Computed values

DFT (PBEsol) predicts that BeTe (F-43m, no. 216) (-0.8% biaxial strain in the (111) plane) has a conduction-band effective mass of 0.34 m0.
HSE06 hybrid DFT gives MgZnGa4O8 (Amm2, no. 38) (on the lattice of MgZnAl4O8) a theoretical bandgap of 4.98 eV. As measured, unstrained Zn0.5Mg0.5Ga2O4 (alloy, spinel, Fd-3m) has a band gap of 4.75 eV (single crystal).
r2SCAN meta-GGA predicts that Sr3GeO5 (P4/ncc, no. 130) has an E_above_hull of 6 meV/atom, an atomisation energy per atom of 5.40 eV atom⁻¹ and a volumetric mass density of 4.96 g/cm3.
HSE06 hybrid DFT gives AgCdGaTe2Se (Cc) a volume of 30.3 Å^3/atom.
r2SCAN+rVV10 predicts that K2Si2S5 (C2/c) has a 3p orbital population per K atom (occupied states) of 6.0, a band center ε_3p − E_VBM of occupied K states of -12.63 eV, a 3p orbital population per Si atom (occupied states) of 2.2, a 3p orbital population per S atom (occupied states) of 4.8 and a band center ε_3p − E_VBM of occupied S states of -2.05 eV.
rVV10 predicts that NiO (Fm-3m, no. 225) (remark: not the ground state; doubtful) has a N(E) within ~0.4 eV of EF of 0.478 states/eV per atom.
r2SCAN meta-GGA gives BaTi6O13 (P-1, no. 2) a band center of the strongest IR absorption of 216 cm-1, an intensity of the strongest IR band of 2295 km/mol, a total IR intensity of 36390 km/mol and a wavenumber of the highest-lying longitudinal polar phonon of 864 cm-1.
r2SCAN+rVV10 gives Al(111) on MoSi2(110) (molybdenum disilicide structure) a separation work of 2.70 J/m², a metal–substrate work of adhesion Wa (not exceeding 2σ_metal) of 2.06 J/m², a contact angle of 0 ° and an equilibrium interfacial distance d0 of 2.23 Å.
r2SCAN+U gives SnNbMoO6 (P4_2nm, no. 102) (at 300 K) a phonon thermal conductivity along the a axis of 19 W/(m·K), a κL,b of 19 W/(m·K) and a lattice thermal conductivity along [001] of 21 W/(m·K).
r2SCAN meta-GGA gives W3Si4 (I4/mmm) a ρλ along the worst axis of 40.1 ×10⁻¹⁶ Ω m².
DFT (PBEsol) gives BeCu2SnSe4 (I-4, no. 82) a bulk modulus of 70 GPa.
r2SCAN+rVV10 gives CsPbYBr6 (P312, no. 149) a mh* (ab plane) of 4.3 m0 and a hole effective mass along the c axis of 9.6 m0.
r2SCAN+rVV10 predicts that P63/mmc Be(0001) on I4/mmm Ca4Bi2O(001) has a shortest distance across the interface of 2.72 Å and a potential step due to the interface dipole of 2.06 eV.
HSE06 hybrid DFT gives V_Cs in CsErZnSe3 (Cmcm, no. 63) (remark: further charges may be stable; 4f levels left out) a (−1/0) defect level above the top of the valence band of 0.07 eV and a (−1/0) defect level below the bottom of the conduction band of 2.98 eV.
r2SCAN meta-GGA predicts that Ti2SnC MAX phase has an average net Bader charge per Ti atom of 1.50 e, an average net Bader charge per Sn atom of -0.88 e and an average net Bader charge per C atom of -2.11 e.
HSE06 with spin–orbit coupling predicts that BaGe2P2 (P4_2mc, no. 105) has a thermopower S (undoped, T = 900 K) of -85 μV K⁻¹.
r2SCAN with HSE06 band edges predicts that interstitial O in Lu2Ge2O7 (P-1) (remark: further charges may be stable) has a number of unpaired electrons (q = 0) of 0.00, a number of unpaired electrons (q = -1) of 1 and a number of unpaired electrons (q = -2) of 0.00.
r2SCAN+rVV10 gives Zr(0001) deposited on Sr3V2O8(0001) a shortest distance across the interface of 2.15 Å and a potential step due to the interface dipole of 3.60 eV.
HSE06 hybrid DFT predicts that Cd2I3Cl3 (C2, no. 5) has a formation energy of -0.81 eV atom⁻¹.
r2SCAN meta-GGA gives the InAlN2 (010) surface (Pna2_1, no. 33) a γ_surf of 1.95 J/m².
r2SCAN meta-GGA predicts that Cd4HgSTe4 (R3m, no. 160) has a hole effective mass (harmonic mean over directions) of 0.122 m0.
SevenNet-l3i5 (machine-learned potential) predicts that Li2MnSnSe4 (I-4, no. 82) (-3% biaxial strain in the (001) plane) has a frequency of the highest optical mode at Γ in the computed cell of 336.2 cm-1, an E(ε) − E(0) of 4.900 meV/atom and an average in-plane stress (σxx + σyy)/2 (tensile > 0) of -1.024 GPa.
MS2 predicts that hcp Mg (P6_3/mmc, no. 194) (remark: without LO-TO splitting) has a highest optical phonon frequency at Γ of 238 cm-1. When it is measured, the highest zone-centre phonon is 7.23 THz (hcp, 290 K, Γ3+ mode, from force-constant fit to measured phonon data).
r2SCAN+rVV10 gives ErMg(100) deposited on ZrC(100) an ideal work of separation (W_sep) of 2.32 J/m², a shortest distance across the interface of 2.39 Å and a contact potential difference Φ(ErMg) − Φ(ZrC) of -0.85 eV.
r2SCAN+U gives MnNb3(PO4)6 (P1, no. 1) an E_above_hull of 0.0 meV/atom and a volumetric mass density of 3.14 g/cm3.
HSE06 without dispersion (on r2SCAN+rVV10's structures) predicts that TaNi2Te2 (Pnma) (scheme: MBD-FI, parts: layers) has an exfoliation energy (HSE06, no vdW correction) of -1.1 meV/Å².
r2SCAN meta-GGA gives NaCm(SO4)2 (P-1, no. 2) an average net Bader charge per Na atom of 0.92 e, an average Bader charge of Cm of 2.31 e, an average net Bader charge per S atom of 4.09 e and an average net Bader charge per O atom of -1.43 e.
HSE06 hybrid DFT predicts that LiSrB3S6 (Cc, no. 9) has a theoretical Eg (direct) of 4.01 eV and a theoretical band gap in the presence of spin-orbit coupling of 3.92 eV.
r2SCAN+U+rVV10 predicts that RbCuFe2Br8 (C2/m, no. 12) has a theoretical Eg (direct) of 0.80 eV.
r2SCAN meta-GGA gives La3Cu2Zn3 (Cmcm, no. 63) a lightness (L*) of 83, an a* of -1, a b* coordinate in CIELAB colour space of 3 and a CIE 1976 a,b chroma of 3.
r2SCAN meta-GGA gives MgGa3SnP5 (P1, no. 1) a volumetric mass density of 3.82 g/cm3, a decomposition energy (negative if stable) of 23 meV/atom and an atomisation energy per atom of 3.50 eV atom⁻¹.
HSE06 hybrid DFT predicts that Na3Y3MoO8 (C2/m, no. 12) has a theoretical bandgap of 1.85 eV.